First-principles data

* Cu3TaS2Te2 (space group Cmm2), +3% uniaxial strain along [010]: r2SCAN meta-GGA longest distance from S to its first shell of neighbours 2.372 Å, mean transverse strain -0.487 %
* Cd$_{2}$Mn$_{2}$SSe$_{3}$ (space group P1, triclinic): r2SCAN meta-GGA longest distance from S to its first shell of neighbours 2.559 Å